Calculated properties

Calculations on amorphous Hf74Al19Si7 oxide with r2SCAN+rVV10 (remark: a learned potential made the glass; this method failed its lab check; its conductivities tend to be low) yield an Allen–Feldman thermal conductivity κ$_{AF}$ at 300 K of 0.825 W m-1 K-1 and a D$_{th}$ at 300 K of 0.325 mm²/s. Calculations on a-Hf-Al-O-N (cation ratio Hf:Al = 51:49, N/(N+O) = 0.14) with r2SCAN+rVV10 (remark: a learned potential made the glass; this method failed its lab check; its conductivities tend to be low) yield an Allen–Feldman thermal conductivity κ$_{AF}$ at 300 K of 0.890 W m-1 K-1 and a D$_{th}$ at 300 K of 0.352 mm²/s. With r2SCAN+rVV10, we obtain for a-Ge–Sb–Te–Se (17 at.% Ge, 27 at.% Sb, 50 at.% Te and 6 at.% Se) (remark: a learned potential made the glass; this method failed its lab check; its conductivities tend to be low) an Allen–Feldman thermal conductivity κ$_{AF}$ at 300 K of 0.146 W m-1 K-1 and a D$_{th}$ at 300 K of 0.122 mm²/s. With r2SCAN+rVV10, we obtain for a-MgZnGaHfO$_x$ (Mg:Zn:Ga:Hf = 29:29:23:19) (remark: a learned potential made the glass; this method failed its lab check; its conductivities tend to be low) an Allen–Feldman thermal conductivity κ$_{AF}$ at 300 K of 0.807 W m-1 K-1 and a D$_{th}$ at 300 K of 0.309 mm²/s. Calculations on a-As–Te–Se (39 at.% As, 13 at.% Te and 48 at.% Se) with r2SCAN+rVV10 (remark: a learned potential made the glass; this method failed its lab check; its conductivities tend to be low) yield an Allen–Feldman thermal conductivity κ$_{AF}$ at 300 K of 0.142 W m-1 K-1 and a D$_{th}$ at 300 K of 0.107 mm²/s. With r2SCAN+rVV10, we obtain for a-Ge–As–Se (13 at.% Ge, 42 at.% As and 45 at.% Se) (remark: a learned potential made the glass; this method failed its lab check; its conductivities tend to be low) an Allen–Feldman thermal conductivity κ$_{AF}$ at 300 K of 0.153 W m-1 K-1 and a D$_{th}$ at 300 K of 0.111 mm²/s. Calculations on a-SiAlO$_x$ (Si:Al = 56:44) with r2SCAN+rVV10 (remark: a learned potential made the glass; this method failed its lab check; its conductivities tend to be low) yield an Allen–Feldman thermal conductivity κ$_{AF}$ at 300 K of 0.985 W m-1 K-1 and a D$_{th}$ at 300 K of 0.513 mm²/s. With r2SCAN+rVV10, we obtain for amorphous indium gallium aluminum oxide (Ga/(In+Ga+Al) = 0.22, Al/(In+Ga+Al) = 0.19) (remark: a learned potential made the glass; this method failed its lab check; its conductivities tend to be low) an Allen–Feldman thermal conductivity κ$_{AF}$ at 300 K of 0.751 W m-1 K-1 and a D$_{th}$ at 300 K of 0.305 mm²/s. With r2SCAN+rVV10, we obtain for amorphous Si51Y25La18Zr6 oxide (remark: a learned potential made the glass; this method failed its lab check; its conductivities tend to be low) an Allen–Feldman thermal conductivity κ$_{AF}$ at 300 K of 0.687 W m-1 K-1 and a D$_{th}$ at 300 K of 0.332 mm²/s. Calculations on amorphous In45Zn36Sn19 oxide with r2SCAN+rVV10 (remark: a learned potential made the glass; this method failed its lab check; its conductivities tend to be low) yield an Allen–Feldman thermal conductivity κ$_{AF}$ at 300 K of 0.792 W m-1 K-1 and a D$_{th}$ at 300 K of 0.307 mm²/s. Calculations on a-HfSiAlO$_x$ (Hf:Si:Al = 58:27:15) with r2SCAN+rVV10 (remark: a learned potential made the glass; this method failed its lab check; its conductivities tend to be low) yield an Allen–Feldman thermal conductivity κ$_{AF}$ at 300 K of 0.696 W m-1 K-1 and a D$_{th}$ at 300 K of 0.307 mm²/s. Calculations on amorphous Al72Si22Ba6 oxide with r2SCAN+rVV10 (remark: a learned potential made the glass; this method failed its lab check; its conductivities tend to be low) yield an Allen–Feldman thermal conductivity κ$_{AF}$ at 300 K of 1.11 W m-1 K-1 and a D$_{th}$ at 300 K of 0.510 mm²/s.